Compound; Space group; Functional; Number of 4p electrons per gallium atom in filled states; Occupied Ga 4p band center relative to the Fermi level [eV]
Ag4Zn5Ga; P4/mmm; r2SCAN; 2.8; -4.36